DFT results

| formula | theory | cell volume V [Å³] | number of formula units Z |
|---|---|---|---|
| L12 Pt3Ti | optB88-vdW | 61.75 | 1 |